{"formula": "Sc5Ge4", "sg": "C2/m", "xc": "r2SCAN", "E_above_hull [meV per atom]": 89, "crystal binding energy relative to isolated atoms [eV atom⁻¹]": 4.80, "DOS at the Fermi level [per eV per atom]": 0.39, "unenhanced Sommerfeld coefficient γ [mJ/(mol K²)]": 8.37, "ρ [g/cm^3]": 4.83}
{"formula": "CrCu2S4", "sg": "P-42m", "xc": "r²SCAN+rVV10", "phonon entropy Sph(50 K) [J/(mol K)]": 21.0, "phonon entropy Sph(100 K) [J/(mol K)]": 59.5, "phonon entropy Sph(200 K) [J/(mol K)]": 133.0, "phonon entropy Sph(298 K) [J/(mol K)]": 189.7, "phonon entropy Sph(600 K) [J/(mol K)]": 302.4, "phonon entropy Sph(1000 K) [J/(mol K)]": 389.2}
{"formula": "monoclinic YO2H", "xc": "r2SCAN", "Cv (T = 50 K) [J/(mol K)]": 7.6, "Cv (T = 100 K) [J/(mol K)]": 26.4, "Cv (T = 200 K) [J/(mol K)]": 55.6, "Cv (T = 298 K) [J/(mol K)]": 70.4, "Cv (T = 600 K) [J/(mol K)]": 85.2, "Cv (T = 1000 K) [J/(mol K)]": 90.0}
{"formula": "Ni2Co2Ru", "sg": "R-3m", "case": "+0.8% isotropic strain within the (0001) plane", "xc": "PBEsol+DMFT", "linear specific heat coefficient γ [mJ/(mol K²)]": 63.50}
{"formula": "Cu3Pt12Fe", "sg": "P4/mmm", "xc": "r2SCAN", "E_above_hull [meV per atom]": 5, "crystal binding energy relative to isolated atoms [eV atom⁻¹]": 5.46, "DOS at the Fermi level [per eV per atom]": 0.87, "unenhanced Sommerfeld coefficient γ [mJ/(mol K²)]": 32.6, "ρ [g/cm^3]": 18.54, "ΔEf with SOC [eV atom⁻¹]": -0.162}
{"formula": "ErIrSi", "sg": "Pnma", "xc": "r2SCAN", "remark": "4f levels left out", "E_above_hull [meV per atom]": 0.0, "DOS at the Fermi level [per eV per atom]": 0.31, "unenhanced Sommerfeld coefficient γ [mJ/(mol K²)]": 2.22, "ρ [g/cm^3]": 12.3, "ΔEf with SOC [eV atom⁻¹]": -1.190}
{"formula": "glassy aluminum hafnium scandium oxynitride (Hf/(Al+Hf+Sc) = 0.39, Sc/(Al+Hf+Sc) = 0.11, N/(N+O) = 0.47)", "xc": "r²SCAN+rVV10", "remark": "a learned potential made the glass", "S_vib(300 K) [k_B per atom]": 2.01, "vibrational zero-point energy [meV per atom]": 79.6}
{"formula": "Pt3Pd2Ni3", "sg": "Pmmm", "xc": "r2SCAN", "E_above_hull [meV per atom]": 59, "crystal binding energy relative to isolated atoms [eV atom⁻¹]": 4.94, "DOS at the Fermi level [per eV per atom]": 1.20, "unenhanced Sommerfeld coefficient γ [mJ/(mol K²)]": 22.64, "ρ [g/cm^3]": 14.82, "ΔEf with SOC [eV atom⁻¹]": -0.041}
{"formula": "NiCo3N", "sg": "Pm-3m", "xc": "r2SCAN", "E_above_hull [meV per atom]": 97, "crystal binding energy relative to isolated atoms [eV atom⁻¹]": 4.65, "DOS at the Fermi level [per eV per atom]": 0.99, "unenhanced Sommerfeld coefficient γ [mJ/(mol K²)]": 11.70, "ρ [g/cm^3]": 8.17}
{"formula": "Pd2Ag13", "sg": "P-1", "xc": "r2SCAN", "E_above_hull [meV per atom]": 3, "crystal binding energy relative to isolated atoms [eV atom⁻¹]": 3.07, "DOS at the Fermi level [per eV per atom]": 0.26, "unenhanced Sommerfeld coefficient γ [mJ/(mol K²)]": 9.2, "ρ [g/cm^3]": 10.58}
{"formula": "Sc2Rh3Ga9", "sg": "C2/c", "xc": "ab initio molecular dynamics (r²SCAN, at a learned potential's melting point)", "ΔH_fus (AIMD) [kJ/mol]": 321, "ΔV_fus/V_solid [%]": 9.3, "volume of the solid at the calculated melting point from ab initio molecular dynamics [A^3/atom]": 16.59, "AIMD liquid density at the calculated melting point [g/cm^3]": 6.71, "AIMD mean atomic diffusivity in the liquid at the calculated Tm [10⁻⁵ cm²/s]": 1.7, "N(EF) of the liquid at the calculated Tm (AIMD) [per eV and atom]": 0.44}
{"formula": "GaNaH4", "sg": "Cmcm", "xc": "r2SCAN", "phonon entropy Sph(50 K) [J/(mol K)]": 15.6, "phonon entropy Sph(100 K) [J/(mol K)]": 42.0, "phonon entropy Sph(200 K) [J/(mol K)]": 82.2, "phonon entropy Sph(298 K) [J/(mol K)]": 112.8, "phonon entropy Sph(600 K) [J/(mol K)]": 181.2, "phonon entropy Sph(1000 K) [J/(mol K)]": 243.6}
{"formula": "Mo2Ba4S7O", "sg": "C2/m", "xc": "PBEsol+DMFT", "linear specific heat coefficient γ [mJ/(mol K²)]": 43.96}
{"formula": "Co4MoNb", "sg": "P-3m1", "xc": "PBEsol+DMFT", "linear specific heat coefficient γ [mJ/(mol K²)]": 33.948}
{"formula": "RuCoLa4", "sg": "P21/c", "xc": "r2SCAN", "E_above_hull [meV per atom]": 74, "crystal binding energy relative to isolated atoms [eV atom⁻¹]": 4.59, "DOS at the Fermi level [per eV per atom]": 0.65, "unenhanced Sommerfeld coefficient γ [mJ/(mol K²)]": 9.12, "ρ [g/cm^3]": 6.37}
{"formula": "Al2Au7Ag2", "sg": "Imm2", "xc": "r2SCAN", "E_above_hull [meV per atom]": 37, "crystal binding energy relative to isolated atoms [eV atom⁻¹]": 3.53, "DOS at the Fermi level [per eV per atom]": 0.26, "unenhanced Sommerfeld coefficient γ [mJ/(mol K²)]": 6.8, "ρ [g/cm^3]": 14.36, "ΔEf with SOC [eV atom⁻¹]": -0.181}
{"formula": "BaGaSnH", "sg": "P3m1", "xc": "r2SCAN", "Cv (T = 50 K) [J/(mol K)]": 36.8, "Cv (T = 100 K) [J/(mol K)]": 59.6, "Cv (T = 200 K) [J/(mol K)]": 72.4, "Cv (T = 298 K) [J/(mol K)]": 79.2, "Cv (T = 600 K) [J/(mol K)]": 90.8, "Cv (T = 1000 K) [J/(mol K)]": 96.0}
{"formula": "AgCo2Ti2", "sg": "Immm", "xc": "PBEsol+DMFT", "linear specific heat coefficient γ [mJ/(mol K²)]": 22.340}
{"formula": "AuSn-based alloy with site fractions of 5/10 Pt on the Au sublattice and 5/10 Zn on the Sn sublattice", "xc": "r2SCAN", "remark": "it fails the test of stability", "excess volume relative to the pure elements [%]": 4.35, "formation enthalpy [eV/atom]": -0.380, "formation energy relative to competing phases [eV/atom]": 0.064}
{"formula": "ZrScCuSe4", "sg": "Imma", "xc": "r2SCAN", "E_above_hull [meV per atom]": 0.0, "crystal binding energy relative to isolated atoms [eV atom⁻¹]": 4.82, "DOS at the Fermi level [per eV per atom]": 0.015, "unenhanced Sommerfeld coefficient γ [mJ/(mol K²)]": 0.28, "ρ [g/cm^3]": 5.25}
{"formula": "glassy Hf0.8Ta0.15La0.05O2.05", "xc": "r²SCAN+rVV10", "remark": "a learned potential made the glass", "S_vib(300 K) [k_B per atom]": 2.47, "vibrational zero-point energy [meV per atom]": 67.8}
{"formula": "MoV", "sg": "Fd-3m", "xc": "PBEsol", "frequency of the lowest Γ-point optical mode (negative values denote imaginary frequencies) [cm⁻¹]": 237.9, "isotropically averaged linear thermal expansion coefficient (TEC) at 300 K [10⁻⁶/K]": 6.075, "Grüneisen coefficient at a temperature of 300 K": 1.606, "molar heat capacity at constant pressure and 300 K [J/(mol K)]": 46.82, "entropy at 298.15 K [J/(mol K)]": 52.38}
{"formula": "ZnIrCoTa", "sg": "F-43m", "xc": "r2SCAN", "E_above_hull [meV per atom]": 0.0, "crystal binding energy relative to isolated atoms [eV atom⁻¹]": 5.77, "DOS at the Fermi level [per eV per atom]": 0.31, "unenhanced Sommerfeld coefficient γ [mJ/(mol K²)]": 2.88, "ρ [g/cm^3]": 14.65, "ΔEf with SOC [eV atom⁻¹]": -0.449}
{"formula": "V2Al", "sg": "I4/mmm", "xc": "PBEsol+DMFT", "linear specific heat coefficient γ [mJ/(mol K²)]": 8.163}